PBE+D3(BJ) run on BiClGaIn in P6_3mc finished: unit cell volume = 252.9 Å³, number of formula units Z = 2, volume per atom = 31.61 Å³
HSE06 run on tetragonal scheelite bismuth vanadate in I4_1/a finished: unit cell volume = 303.6 Å³, number of formula units Z = 4, volume per atom = 12.65 Å³
r2SCAN run on Li3O2 in P63/mmc finished: unit cell volume = 83.60 Å³, number of formula units Z = 2
r2SCAN run on La4NiS7 in C2/m finished: unit cell volume = 591.8 Å³, number of atoms in the cell = 24
PET-OMAD-S+D3(BJ) (machine-learned potential) run on AlGaIn8P6Sb4 in C2 finished: unit cell volume = 1072 Å³, number of formula units Z = 2
HSE06 run on CuSScSe in C2/m finished: unit cell volume (Z = 4) = 318.4 Å³
LDA run on BaBi2Pb in Cmcm finished: unit cell volume = 548.7 Å³, number of formula units Z = 4, volume per atom = 34.29 Å³
MACE-MPA-0 (machine-learned potential) run on CoNbNiSi2 in I-4m2 finished: unit cell volume = 126.7 Å³, number of atoms in the cell = 10
PET-MAD-S 1.6 (machine-learned potential) run on HfS8Zr3 in P-4m2 finished: unit cell volume = 252.0 Å³, number of formula units Z = 1, volume per atom = 21.00 Å³
PET-OMat-S (machine-learned potential) run on Ag3Hg2In3Se8 in P-4 finished: unit cell volume = 470.9 Å³, number of atoms in the cell = 16, volume per atom = 29.43 Å³
PET-MAD-S 1.6 (machine-learned potential) run on Hg4Se2Te3Zn in Cm finished: unit cell volume = 629.4 Å³, number of formula units Z = 2
r2SCAN run on F2Ga in Pnma finished: unit cell volume (Z = 16) = 705.1 Å³
r2SCAN run on Co10Ge3O16 in R-3m finished: unit cell volume (hexagonal axes) = 878.7 Å³, number of atoms in the cell = 87, volume per atom = 10.10 Å³
TM run on TaW in P2_1/m finished: unit cell volume = 66.94 Å³, number of formula units Z = 2, volume per atom = 16.74 Å³
PBEsol run on RaAuSeF in P4/nmm finished: unit cell volume = 180.1 Å³, number of formula units Z = 2
PBE+D3(BJ) run on HfSSe in P6_3mc finished: unit cell volume (6 atoms) = 136.4 Å³, volume per atom = 22.74 Å³